Task: estimate the r2SCAN meta-GGA result for a TlZn2AuO4(10-17) slab [R-3m, No. 166].
Answer: work function 5.2 eV

Task: estimate the r2SCANh result for Ca2SiSe2S2 [Cc, No. 9].
Answer: calculated bandgap 3.8 eV

Task: estimate the r2SCAN+rVV10 result for RhAsSe [R3, No. 146].
Answer: theoretical density 8.10 g/cm^3, E_compound − E_competing phases 21 meV atom⁻¹ and cohesive energy per atom 4.52 eV/atom
In the lab, RhAsSe (pyrite type, Pa-3) shows a density of 8.16 g/cm³ (298 K, X-ray density).

Q: What does DD-RSH-CAM give for Li on Mg's site in MgGa2O4 [P4122]?
A: The donor level (0/1+) above Ev is 1.80 eV, the donor level (0/1+) below Ec is 4.56 eV, the acceptor level (1−/0) above Ev is 2.31 eV and the acceptor level (1−/0) below Ec is 4.06 eV.

Task: estimate the r2SCAN+D4 result for Bi2Se [P-3m1, No. 164] (remark: only rough, in a semimetal).
Answer: plasma frequency anisotropy ωp,mid/ωp,max along the principal axes 1

Q: What does r2SCAN+rVV10 with HSE06 band edges give for a Tl_Li center in LiTlS [P4/nmm, No. 129]?
A: The transition level (0/2+) above Ev is 1.07 eV and the transition level (0/2+) below Ec is 0.44 eV.

Q: What does r2SCAN meta-GGA give for FeCo5Ni2 [I4/mmm, No. 139]?
A: The shear modulus is 69.8 GPa, the Young modulus is 188 GPa, the transverse contraction ratio is 0.35, the theoretical density is 8.96 g/cm^3, the modulus of hydrostatic compression is 205 GPa and the A^U is 4.2.

Q: What does r2SCAN meta-GGA give for In2PaTaO8 [Cmmm, No. 65]?
A: The n(Pa 5f) per atom summed over filled states is 1.5, the Pa 5f-band center vs. VBM (occupied states) is -1.88 eV, the n(Ta 5d) per atom summed over filled states is 2.3, the Ta 5d-band center vs. VBM (occupied states) is -3.51 eV, the n(O 2p) per atom summed over filled states is 4.8 and the O 2p-band center vs. VBM (occupied states) is -2.23 eV.

Q: What does r2SCAN meta-GGA give for WAl [P4/nmm, No. 129]?
A: The formation energy per atom is -0.1 eV/atom.

Q: What does HSE06+SOC give for electron carriers in Ag2GaAlO4 [I-4, No. 82]?
A: The peak thermoelectric power factor per relaxation time at room temperature is 2.4 ×10¹⁰ W/(m K² s), the peak thermoelectric power factor per relaxation time at 600 K is 6.6 ×10¹⁰ W/(m K² s) and the peak thermoelectric power factor per relaxation time at 900 K is 12 ×10¹⁰ W/(m K² s).

Q: What does r2SCAN meta-GGA give for iridium-193 Mössbauer spectra of Ti3Rh2Ir [P4/mmm, No. 123]?
A: The δ(Ir) relative to metallic Ir is 1.36 mm/s.

Task: estimate the r2SCAN meta-GGA result for YSc3Ni4 [R-3m, No. 166] (remark: metallic, and in good metals electrons carry most of the heat).
Answer: bulk modulus divided by modulus of rigidity 2.72, speed of sound (longitudinal) 4.96 km/s, transverse speed of sound 2.46 km/s, Debye-averaged speed of sound 2.77 km/s, Debye characteristic temperature 323 K and lower limit of lattice thermal conductivity 0.85 W m⁻¹ K⁻¹

Task: estimate the r2SCAN+rVV10 result for Fr3BrF2 [Immm, No. 71].
Answer: convex hull distance ΔE_hull 39 meV atom⁻¹, theoretical density 6.01 g/cm^3 and formation energy per atom including spin-orbit coupling -2.514 eV/atom

Task: estimate the r2SCAN meta-GGA result for Ca2Cd15Al2Si6O32 [P-1, No. 2].
Answer: bulk modulus 114 GPa

Q: What does r2SCAN meta-GGA give for La2TiPt4Si3 [P-4m2, No. 115]?
A: The elastic constant C11 is 227 GPa, the elastic constant C12 is 88.1 GPa, the elastic constant C13 is 128 GPa, the elastic constant C33 is 207 GPa, the elastic constant C44 is 62.8 GPa and the elastic constant C66 is 34.5 GPa.

Task: estimate the r2SCAN meta-GGA result for Sc3AlO6 [Cmc21].
Answer: upper limit of the energy barrier to polarisation reversal 187 meV atom⁻¹, upper bound to the double-well depth of the polar distortion 67.0 meV atom⁻¹, upper limit on the intrinsic ferroelectric switching field Esw 473 MV/cm and energy of the nonpolar reference structure relative to the polar phase 169 meV atom⁻¹

Task: estimate the r2SCAN meta-GGA result for Sc6IrO12 [R-3, No. 148] (at 300 kelvin).
Answer: median mean free path of heat-carrying phonons 47 nm, median vg (heat carriers) 3.9 km/s and median heat-carrier lifetime 11 ps

Task: estimate the DFT (PBEsol) result for a Se_Te center (site 1 of 2) in Y4SiGeTe2 [P2/m, No. 10] (sublattice concentration 1/8).
Answer: energy of substitution -0.7 eV

Task: estimate the r2SCAN meta-GGA result for LiScPaS4 [Imma, No. 74].
Answer: modulus of the scandium nuclear quadrupole coupling e²Qq/h 2.20 MHz and highest ν_NQR(Sc) 0.471 MHz

Task: estimate the r2SCAN shifted to the HSE06 gap result for KCuPO4 (potassium copper phosphate) [Pbca, No. 61].
Answer: refractive index n along [100] at λ = 589 nm 1.72, refractive index nb at 589 nm 1.62 and refractive index along the c axis at 589 nm 1.68

Task: estimate the r2SCAN+SOC result for electrons in Sr3AlHO4 [I4/mcm].
Answer: Seebeck coefficient S at T = 900 K and doping concentration 1e+18 cm⁻³ -781 μV K⁻¹, Seebeck coefficient S at T = 900 K and doping concentration 1e+19 cm⁻³ -583 μV K⁻¹, Seebeck coefficient S at T = 900 K and doping concentration 1e+20 cm⁻³ -385 μV K⁻¹ and Seebeck coefficient S at T = 900 K and doping concentration 1e+21 cm⁻³ -192 μV K⁻¹

Q: What does r2SCAN meta-GGA give for rhombohedral alite (tricalcium silicate) (remark: has imaginary modes)?
A: The lowest phonon frequency ω_min (imaginary shown as negative) is -58 cm^-1 and the upper limit of the phonon spectrum is 1028 cm^-1.

Q: What does r2SCAN+rVV10 give for PbTe(110)/BeO(11-20)?
A: The work of separation per unit area is 0.36 J/m2, the shortest interfacial contact distance is 2.99 angstrom and the interfacial dipole energy is 0.01 eV.

Q: What does r2SCAN+rVV10 with HSE06 band edges give for H vacancy in PrErH2Cl4 [P-6m2] (site 1f at 2/3 1/3 0.5) (remark: further charges may be stable)?
A: The emission bandwidth at room temperature for hole capture by a center of charge 0 is 0.52 eV.